- C12H22N4 (P-1): r²SCAN+rVV10 effective hole mass along a direction 2° from the a axis 1.2 m_0, hole effective mass m_h* at 5° from the (001) normal 32 m_0, hole mass 2° off the (010) normal 39 m_0
- ordered Ba0.5Sr0.5RhSi (P4mm): r²SCAN+rVV10 Rh–Si nearest-neighbor distance 2.37 Å, Sr–Si nearest-neighbor distance 3.24 Å, Ba–Si nearest-neighbor distance 3.37 Å
- MgCdTe2 (Pm): r²SCAN and r²SCAN+rVV10 largest component of the Pockels tensor 4.13 pm/V, max. electro-optic FOM (n³r) 59.1 pm/V, largest n³r divided by the dielectric constant along the field 7.21 pm/V
- AgInTe2 (I-42d): r²SCAN + SOC (remark: The undoped crystal's own electrons and holes change the coefficient by 10 μV/K or more up to 10¹⁸ per cm³ at 600 K and up to 10¹⁹ at 900 K, and the second set's often at heavier doping and lower temperature too. Those values, of which some even have their sign reversed, hang on the gap, and on giving electrons and holes the same relaxation time. r2SCAN usually makes a gap too narrow. HSE06 gives these bands a gap of 0.79 eV) undoped Seebeck coefficient at 300 K in the density-of-states scattering model -679 μV/K, undoped Seebeck coefficient at 600 K in the density-of-states scattering model -334 μV/K, undoped Seebeck coefficient at 900 K in the density-of-states scattering model -220 μV/K
- AlF3 (Cmmm): r2SCAN r2SCAN-calculated gap in the absence of spin-orbit effects 8.65 eV [experiment: AlF3 (R-3c): band gap = 11.0 eV (approximate value)]
- ordered Hf0.5Ti0.5WSi2 (Pmmm): MACE-MPA-0 (machine-learned potential) formation energy per atom -0.17 eV atom⁻¹
- ordered PbZr0.5Ti0.5O3 (R3m), substitutional H on the O site (H_O), 9b position, fractional coordinates 0.17, 0.83, 0.29: DD-RSH-CAM ZPL position for hole capture by a center of charge 0 2.82 eV, relaxation energy for hole capture in charge state 0 1.14 eV, ⟨ħω⟩ (h⁺ capture, initial q = 0) 88 meV, classical barrier for nonradiative hole capture in charge state 0 0.62 eV, E_em (radiative h⁺ capture, initial charge 0) 1.68 eV, PL band width W(300 K) for hole capture by the 0 state 0.77 eV
- C21H14BrFO2S (P-1): r²SCAN+rVV10 shifted to the HSE06 gap RI (long-wavelength limit) 1.90, high-frequency dielectric constant 3.61, refractive index at 589 nm 1.99, zero-frequency electronic birefringence Δn(0) 0.450, birefringence Δn at 589 nm 0.577, Abbe number (ν_d) 11
- glassy As6Ga20Ge25Se49: r²SCAN+rVV10 (remark: a learned potential made the glass; its conductivities tend to be high) Cahill minimum lattice thermal conductivity at 300 K 0.39 W m-1 K-1, Cahill minimum lattice thermal conductivity κ_min at high temperature 0.41 W m-1 K-1, longitudinal sound speed c_L 3.03 km s⁻¹, shear wave velocity 1.69 km s⁻¹
- Zn2SiO4-I: r2SCAN highest infrared-active longitudinal optical mode frequency 1005 1/cm
- BaMnN3 (Cmcm): r2SCAN EFG tensor eigenvalue V_zz for Ba 2.56 ×10²¹ V/m², EFG asymmetry (Ba) 0.72, Ba quadrupolar coupling magnitude 14.6 MHz, frequency of the uppermost Ba NQR line 7.92 MHz, EFG tensor eigenvalue V_zz for Mn 3.35 ×10²¹ V/m², EFG asymmetry (Mn) 0.00
- SrAgNiZn (R3m): PBEsol (remark: doubtful) resistivity ρ at 300 K 20.1 μΩ-cm
- Hf2NbRu3 (P4/mmm): r2SCAN imaginary part of the dielectric constant due to interband transitions at 3 eV 21, imaginary part of the dielectric constant due to interband transitions at 5 eV 16
- C2HCuN4O2 (P2_12_12_1): r²SCAN+rVV10 electron effective mass 7.30 m_0
- Cs2AgCl7 (I4/mmm), uniaxially strained by +0.8% along [001]: DD-RSH-CAM computed band gap E_g 2.51 eV
- C15H13F (Cc), substitutional S on the F site (S_F), in equilibrium with the competing phases the host would decompose into: r²SCAN+rVV10 with HSE06 band edges ΔE_f(q = 0) with the Fermi energy at the VBM 0.54 eV, ΔE_f(q = -1) with the Fermi energy at the VBM 2.96 eV
- AgZn3Ga12 (C2/m): r2SCAN (remark: elastically unstable) stiffness coefficient c44 21.1 GPa, stiffness coefficient c55 24.3 GPa, stiffness coefficient c66 -1.3 GPa, stiffness coefficient c15 -0.2 GPa, stiffness coefficient c25 -0.1 GPa, stiffness coefficient c35 -0.7 GPa
- Ta2CrIr (P4/mmm), -2.4% isotropic strain within the (001) plane: LDA DOS near E_F (about ±0.2 eV) 0.609 states/eV per atom, average v_F 3.779 10⁵ m/s, elastic strain energy 12.41 meV/atom, half-trace of the in-plane stress tensor (compression negative) -6.103 GPa
- Ni(VO)2(PO4)2 (P2_1/c): r²SCAN+U formation energy per atom -2.37 eV atom⁻¹
- NaCaNbO4 (Cmcm): r2SCAN E_hull 40 meV/atom, cohesive energy per atom 5.88 eV atom⁻¹, crystal density 3.47 g/cm³
- Co3CdN (Pm-3m): LDA DOS near E_F (about ±0.2 eV) 1.222 states/eV per atom, electron spin polarization in an energy window around E_F -51.22 %, highest spin moment of any atom 0.977 μ_B
- LaAlO3 (P63/mmc): r2SCAN lowest ω_opt(Γ) (< 0 if imaginary) -76.31 1/cm, mean clamped-ion dielectric constant 3.765, long-wavelength refractive index n_∞ averaged over polarisation directions 1.940, Δn (n_e − n_o) -0.048 [experiment: LaAlO3 (R-3c): refractive index = 2 (single crystal, at 611 nm); LaAlO3 (phase not stated): electronic permittivity = 4]
- CuMn2GeS4 (I-42m): r2SCAN resistivity–mean free path product along the worst axis 562 ×10⁻¹⁶ Ω m², degree of transport spin polarisation 44 %
- Sr11ZnV24O72 (Pm): r2SCAN formation energy per atom -2.77 eV atom⁻¹